[r2SCAN+rVV10] La3Au3Sb4 (space group I-43d): square root of the per-axis mean-square displacement (MSD) of La at 298 K = 0.087 Å, square root of the per-axis mean-square displacement (MSD) of Au at 298 K = 0.099 Å, square root of the per-axis mean-square displacement (MSD) of Sb at 298 K = 0.084 Å
[DFT-r2SCAN] Mg3Ru2In5 (space group Cmcm): density = 6.45 g cm⁻³, E_compound − E_competing phases = 1 meV per atom, atomization energy per atom = 3.16 eV atom⁻¹, DOS(E_F) = 0.33 per eV per atom
[r2SCAN with HSE06 band edges] Sr5Ga6O14 (space group P21/c), N_O, 4e Wyckoff site, (x, y, z) = (0.34, 0.24, 0.64): unpaired electron count at charge +3 = 0.00, unpaired electron count at charge +2 = 1, unpaired electron count at charge +1 = 0.00, unpaired electron count at charge 0 = 1, unpaired electron count at charge -1 = 0.00
[DFT-r2SCAN] IrGa2 (space group C2/m): DOS near E_F (about ±0.4 eV) = 0.242 states/eV per atom
[PET-OMat-S (machine-learned potential)] MgLaCu2P2 (space group P-3m1): K_0 = 90 GPa
[DFT-HSE06] Cd4AtI7 (space group Cm) (remark: doubtful: it includes the strain energy of another functional's geometry): formation energy = -0.8 eV atom⁻¹
[DFT-HSE06] amorphous Zr2Al2O7, interstitial F, mean over sites (remark: this method missed its lab check; a learned potential made the glass): vertical level position in the gap measured from E_V, charge change 0 to -1 = 3.21 eV, vertical charge transition level below the CBM, charge 0 to -1 = 2.07 eV
[r2SCAN+rVV10] C10H10F2N2O4 (space group P21): formation energy = -0.5 eV atom⁻¹